Simulation summary

| Formula | Symmetry | Case | Functional | Remark | Result |
|---|---|---|---|---|---|
| tetragonal Zn$_3$BeS$_4$ | I-42m | V$_{Be}$ | r2SCAN with HSE06 band edges | further charges may be stable | unpaired electrons (charge +2) 0.00; unpaired electrons (charge 0) 0.00; unpaired electrons (charge -1) 1; unpaired electrons (charge -2) 0.00 |
| tetragonal SrMgSbF | P4/nmm | F$_{Sb}$ | r2SCAN with HSE06 band edges | - | unpaired electrons (charge +2) 0.00; unpaired electrons (charge +1) 1; unpaired electrons (charge 0) 0.00 |
| SrNb2O6 | P21/c | O vacancy, site 4e at 0.25 0.14 0.37 | r2SCAN with HSE06 band edges | further charges may be stable | unpaired electrons (charge +2) 0.00; unpaired electrons (charge +1) 1 |
| orthorhombic Ba$_2$Al$_2$O$_5$ | Imma | Ti$_{Al}$, site 4a at 0 0 0 | r2SCAN with HSE06 band edges | The perfect crystal gains by a distortion that a defect or a carrier set off in another calculation, so it is probably unstable at 0 K, and these numbers are for the undistorted form; Its formation energy is below zero at every Fermi level, so either the crystal takes up this defect in bulk, or a competing phase that would limit it isn't listed | unpaired electrons (charge +1) 0.00; unpaired electrons (charge 0) 1; unpaired electrons (charge -1) 2 |
| rhombohedral CuGePS | R3m | S$_{P}$ | r2SCAN with HSE06 band edges | - | unpaired electrons (charge +1) 0.00; unpaired electrons (charge 0) 1 |
| rhombohedral Mg$_4$HgS$_5$ | R3m | N$_{S}$, site 3a at 0 0 0.15 | r2SCAN with HSE06 band edges | further charges may be stable | unpaired electrons (charge 0) 1; unpaired electrons (charge -1) 0.00 |
| monoclinic Ba$_2$Sc$_2$(B$_2$O$_5$)(BO$_3$)$_2$ | C2/c | V$_{Ba}$ | r2SCAN with HSE06 band edges | further charges may be stable | unpaired electrons (charge -1) 1; unpaired electrons (charge -2) 0.00 |
| SrLaMgTaO6 | Pc | Li on Sr's site | r2SCAN with HSE06 band edges | - | unpaired electrons (charge +2) 1; unpaired electrons (charge +1) 0.00; unpaired electrons (charge 0) 1; unpaired electrons (charge -1) 0.00 |
| Si2Se3S | Cm | Fe on Si's site | r2SCAN+rVV10 with HSE06 band edges | further charges may be stable | unpaired electrons (charge +1) 3; unpaired electrons (charge 0) 4; unpaired electrons (charge -1) 5 |
| monoclinic barium tellurite | P2$_1$/m | Sb$_{Te}$ | r2SCAN with HSE06 band edges | further charges may be stable | unpaired electrons (charge +3) 0.00; unpaired electrons (charge +1) 0.00; unpaired electrons (charge 0) 1; unpaired electrons (charge -1) 0.00 |
| triclinic BiZn$_2$VO$_6$ | P-1 | v$_{Bi}$ | r2SCAN with HSE06 band edges | - | unpaired electrons (charge +1) 2; unpaired electrons (charge 0) 1; unpaired electrons (charge -2) 1; unpaired electrons (charge -3) 0.00 |
| monoclinic Li$_4$SeO$_5$ | C2/c | Li$_{i}$ | r2SCAN with HSE06 band edges | further charges may be stable | unpaired electrons (charge +1) 0.00; unpaired electrons (charge 0) 1 |
| monoclinic Al$_7$BN$_8$ | Cm | Hf$_{Al}$, site 4b at 0.34 0.24 0.17 | r2SCAN with HSE06 band edges | - | unpaired electrons (charge +1) 0.00; unpaired electrons (charge 0) 1; unpaired electrons (charge -1) 0.00 |
| double perovskite Ba$_2$DySbO$_6$ | - | V$_{Sb}$ | r2SCAN with HSE06 band edges | - | unpaired electrons (charge +3) 2; unpaired electrons (charge +2) 1; unpaired electrons (charge 0) 1; unpaired electrons (charge -1) 0.00; unpaired electrons (charge -4) 1 |
| M-type lutetium tantalate | - | Ta$_{Lu}$ | r2SCAN with HSE06 band edges | - | unpaired electrons (charge +2) 0.00; unpaired electrons (charge +1) 1; unpaired electrons (charge -1) 1; unpaired electrons (charge -2) 0.00; unpaired electrons (charge -4) 0.00 |
| YOF | Pnma | F on O's site | r2SCAN with HSE06 band edges | further charges may be stable | unpaired electrons (charge +1) 0.00; unpaired electrons (charge 0) 1; unpaired electrons (charge -1) 0.00 |
| Mg3(BO3)2 | Pnnm | N on O's site, site 4g at 0.25 0.68 0 | r2SCAN with HSE06 band edges | - | unpaired electrons (charge 0) 1; unpaired electrons (charge -1) 0.00 |
| Ba4B2ON4 | Cmce | Eu on Ba's site, site 8f at 0 0.19 0.31 | r2SCAN with HSE06 band edges | further charges may be stable | unpaired electrons (charge +2) 5; unpaired electrons (charge +1) 6; unpaired electrons (charge 0) 7; unpaired electrons (charge -1) 8 |
| smithsonite (zinc carbonate) | - | O$_{i}$ | r2SCAN with HSE06 band edges | - | unpaired electrons (charge +1) 1; unpaired electrons (charge 0) 0.00; unpaired electrons (charge -1) 1; unpaired electrons (charge -2) 0.00 |
| hexagonal yttrium indium oxide | P6$_3$cm | Mg$_{Y}$, site 2a at 0 0 0 | r2SCAN with HSE06 band edges | - | unpaired electrons (charge +2) 1; unpaired electrons (charge +1) 0.00; unpaired electrons (charge 0) 1; unpaired electrons (charge -1) 0.00 |
| MgCdTe2 | P3m1 | Te on Cd's site | r2SCAN+rVV10 with HSE06 band edges | - | unpaired electrons (charge +2) 0.00; unpaired electrons (charge +1) 1; unpaired electrons (charge 0) 0.00; unpaired electrons (charge -1) 1; unpaired electrons (charge -2) 0.00 |
| monoclinic SrTaF$_7$ | P2$_1$/m | W$_{Ta}$ | r2SCAN with HSE06 band edges | Its formation energy is below zero at every Fermi level, so either the crystal takes up this defect in bulk, or a competing phase that would limit it isn't listed | unpaired electrons (charge +1) 0.00; unpaired electrons (charge 0) 1; unpaired electrons (charge -1) 2 |
| beta-magnesium diphosphate | C2/m | Sc$_{Mg}$ | r2SCAN with HSE06 band edges | - | unpaired electrons (charge +1) 0.00; unpaired electrons (charge 0) 1 |
| Cu4Zr7S16 | R3m | V on Zr's site, site 9b at 0.16 0.84 0.39 | r2SCAN with HSE06 band edges | - | unpaired electrons (charge +1) 0.00; unpaired electrons (charge 0) 1; unpaired electrons (charge -1) 2 |
| AgGaS2 | Pna21 | S on Ga's site | r2SCAN with HSE06 band edges | - | unpaired electrons (charge +1) 0.00; unpaired electrons (charge 0) 1; unpaired electrons (charge -1) 0.00; unpaired electrons (charge -2) 1; unpaired electrons (charge -3) 0.00 |
| tetragonal CdBeS$_2$ | I-42d | Cd$_{S}$ | r2SCAN with HSE06 band edges | - | unpaired electrons (charge +2) 0.00; unpaired electrons (charge +1) 1; unpaired electrons (charge 0) 0.00; unpaired electrons (charge -1) 1; unpaired electrons (charge -2) 0.00 |
| defect chalcopyrite zinc gallium selenide | - | V$_{Zn}$ | r2SCAN with HSE06 band edges | - | unpaired electrons (charge -1) 1; unpaired electrons (charge -2) 0.00 |
| wurtzite-stannite Cu$_2$MgSiSe$_4$ | - | Cu$_{Mg}$ | r2SCAN with HSE06 band edges | - | unpaired electrons (charge 0) 1; unpaired electrons (charge -1) 0.00 |
| calcium metagermanate garnet | - | N$_{O}$, site 16f at 0.14 0.47 0.56 | r2SCAN with HSE06 band edges | further charges may be stable | unpaired electrons (charge 0) 1; unpaired electrons (charge -1) 0.00 |
| hexagonal Ba$_3$Te$_2$O$_9$ | P6$_3$/mmc | As$_{Te}$ | r2SCAN with HSE06 band edges | further charges may be stable | unpaired electrons (charge 0) 1; unpaired electrons (charge -1) 0.00 |
| La3SbO3 | C2/m | Zr on La's site, site 4i at 0.13 0 0.9 | r2SCAN with HSE06 band edges | further charges may be stable | unpaired electrons (charge +1) 0.00; unpaired electrons (charge 0) 1; unpaired electrons (charge -3) 2 |
| wurtzite magnesium telluride | - | Mg$_{i}$ | r2SCAN+rVV10 with HSE06 band edges | - | unpaired electrons (charge +2) 0.00; unpaired electrons (charge +1) 1; unpaired electrons (charge 0) 0.00 |